monoclinic Pt2SnO6 (C2/m, monoclinic), T/K = 300 / r²SCAN+rVV10 / lattice thermal conductivity (a) 41 W/(m K) / lattice thermal conductivity (b) 100 W/(m K) / lattice thermal conductivity (c) 34 W/(m K)
trigonal CaTaAsO6 (P-31c, trigonal), T/K = 300 / DFT-r2SCAN / lattice thermal conductivity (a) 7.0 W/(m K) / lattice thermal conductivity (b) 7.0 W/(m K) / lattice thermal conductivity (c) 3.5 W/(m K)
monoclinic CrPSeS3 (C2/m, monoclinic), T/K = 300 / r²SCAN+rVV10 / lattice thermal conductivity (a) 13 W/(m K) / lattice thermal conductivity (b) 9.6 W/(m K) / lattice thermal conductivity (c) 1.7 W/(m K)
monoclinic In3AsTe3 (Cm, monoclinic), T/K = 600 / r²SCAN+rVV10 / lattice thermal conductivity 1.0 W/(m K) / isotopically pure lattice thermal conductivity 1.0 W/(m K) / lattice thermal conductivity in 100 nm grains 0.84 W/(m K) / lattice thermal diffusivity 0.83 mm²/s / isochoric heat capacity 1.23 MJ/(m³ K) / heat capacity weighted anharmonic linewidth percent of frequency 4.1